{"compound": "Nb2W5Ta", "space_group": "I4/mmm", "method": "r2SCAN", "cell volume (16 atoms) [Å³]": 264.7, "volume per atom [Å³]": 16.54}
{"compound": "Zr5TaZn4", "space_group": "P4/mmm", "method": "r2SCAN", "unit cell volume (10 atoms) [Å³]": 188.8}
{"compound": "Zr2EuRaO6", "space_group": "P4/mmm", "method": "r2SCAN", "volume of the unit cell [Å³]": 147.4, "number of formula units Z": 1, "volume per atom [Å³]": 14.74}
{"compound": "Cd4YPO4", "space_group": "P4/mmm", "method": "r2SCAN", "unit-cell volume (Z = 1) [Å³]": 164.2}